Calculated properties

r2SCAN meta-GGA gives Tl2WO6 (P2/c) a Fröhlich coupling α of the electrons of 1.36, a binding of the electrons' large polaron of 71.8 meV, a mass of the electrons' large polaron of 0.505 mₑ, an electronic permittivity behind the polarons of 6.20, a static permittivity behind the polarons of 27.0 and a mean energy of the longitudinal polar phonons of 52 meV.